crystal & symmetry & functional & Sommerfeld parameter γ [mJ/(mol K²)] \\
\hline
Ga$_{5}$NiTaTi & No. 123 & PBEsol+DMFT & 24.816 \\
Br$_{2}$Cl$_{2}$Mo & No. 12 & PBEsol+DMFT & 27.940 \\